| crystal | symmetry | functional | result |
|---|---|---|---|
| monoclinic Ge2WSe7 | No. 12 | r2SCAN+rVV10 | net magnetization 0.0 μB/atom |
| Sc3GeSe2 | Immm | r2SCAN+rVV10 | elongation of the equilibrium morphology 1.02; flatness of the equilibrium crystal shape 1.051; Wulff-shape surface energy Σγ_hkl A_hkl/ΣA_hkl 0.86 J m⁻²; formation energy of a 5 nm nanoparticle -1.469 eV/atom; sphericity of the Wulff shape 0.83 |